ThV2Si2C in #123 by DFT-r2SCAN → magnetization M 0.00 μ_B/atom
a-Nb0.2857O0.7143, Sb_Nb center, mean over sites by DFT-r2SCAN (remark: the same calculation in HSE06 failed its lab check; a learned potential made the glass) → charge-state transition level (+/0) referenced to the VBM 0.22 eV, charge-state transition level (0/-) referenced to the VBM 3.10 eV, charge-state transition level (-/2-) referenced to the VBM 1.63 eV, charge-state transition level (0/2-) referenced to the VBM 2.36 eV
FeZrSbO6 in #149 by r²SCAN+U → mean combined spin moment of each Fe atom and the polarization it induces 5 Bohr magnetons
Sr4Pt2Au in R-3m, (0001) surface, 8.5 Å film by DFT (LDA) → average DOS within approximately ±0.2 eV of the Fermi level 0.489 states/eV per atom
a-HfO2-ZrO2-Y2O3-TiO2 (30.9 mol% ZrO2, 8.5 mol% TiO2 and 6.4 mol% Y2O3, balance HfO2) by r²SCAN+rVV10 (remark: a learned potential made the glass) → Born effective charge averaged over Hf atoms 5.00 e, Born effective charge averaged over O atoms -2.52 e, Born effective charge averaged over Ti atoms 4.70 e, Born effective charge averaged over Y atoms 4.04 e, Born effective charge averaged over Zr atoms 5.10 e
cassiterite (SnO2), Li_i center, in the growth that favours it most by r²SCAN with HSE06 band edges → ΔEf(q = +1) with the Fermi energy at the VBM -2.37 eV, ΔEf(q = 0) with the Fermi energy at the VBM 0.44 eV
NiInAs in #129 by GAM → formation energy per atom 0.00 eV atom⁻¹
Na2AlSn(PO4)3 in Cc by PBE0 → volume per atom 12.2 Å³/atom
Cs2TlSc3F12 in #166 by DFT-r2SCAN → Cs 5p orbital occupancy per atom 6.0, occupied Cs 5p band center relative to the valence band maximum -5.79 eV, Tl 6s orbital occupancy per atom 1.9, occupied Tl 6s band center relative to the valence band maximum -1.48 eV, Tl 6p orbital occupancy per atom 0.4, occupied Tl 6p band center relative to the valence band maximum -2.81 eV
θ-CuAl2 in #140 by DFT-r2SCAN → elastic constant C11 196 GPa, elastic constant C12 81.2 GPa, elastic constant C13 67.6 GPa, elastic constant C33 206 GPa, elastic constant C44 28.9 GPa, elastic constant C66 47.4 GPa
VNbGe4 in #12 by DFT-PBEsol (remark: without LO-TO splitting) → top zone-centre optical mode 253 cm-1
ZnAlF5 in #71, free carriers (electrons) by r²SCAN + spin-orbit coupling → Seebeck coefficient α for a doping density of 1e+18/cm³ at 900 K -564 μV K⁻¹, Seebeck coefficient α for a doping density of 1e+19/cm³ at 900 K -367 μV K⁻¹, Seebeck coefficient α for a doping density of 1e+20/cm³ at 900 K -181 μV K⁻¹
Cu3TaTe3Se in #160, at 600 K by r²SCAN+rVV10 → lattice thermal conductivity κL 2.3 W m⁻¹ K⁻¹, isotope-pure lattice thermal conductivity (LTC) 2.3 W m⁻¹ K⁻¹, lattice contribution to the thermal conductivity with 100 nm grains 1.5 W m⁻¹ K⁻¹, lattice contribution to the thermal diffusivity 1.4 mm²/s, isochoric heat capacity Cv 1.65 MJ/(m³ K), Cv-weighted anharmonic phonon linewidth as % of frequency 3.6
V15P64S in #5 by DFT-r2SCAN → formation energy per atom -0.38 eV atom⁻¹
CoIrZn in #107 by r²SCAN + spin-orbit coupling → magnetic anisotropy constant K 20.4 MJ/m³, magnetic anisotropy energy (MAE) 4.9 meV per magnetic atom, μ₀H_K 70 T, hardness parameter κ 6.91, theoretical limit of the magnetic energy product (BH)_max 107 kJ/m³, spin-only saturation magnetization μ₀M_s 0.73 T
Sr2Bi in I4/mmm by r²SCAN+rVV10 → thermal pressure coefficient along the a axis at 300 K 1.5 MPa/K, b-axis thermal pressure coefficient at 300 K 1.5 MPa/K, thermal pressure coefficient along the c axis at 300 K 1.6 MPa/K